DFT results

CoLi2O4Sn [C2, no. 5] by r²SCAN+U -> main component V_zz of the EFG tensor at Co -12.9 ×10²¹ V/m², η_Q(Co) 0.41, absolute value of eQV_zz/h at the cobalt nucleus 131 MHz, highest pure quadrupole resonance frequency of cobalt 27.6 MHz, main component V_zz of the EFG tensor at Sn -13.2 ×10²¹ V/m², η_Q(Sn) 0.00
CHf4N2 [P1, no. 1] by PET-OMAD-S (machine-learned potential) -> atomic volume 13.3 Å^3/atom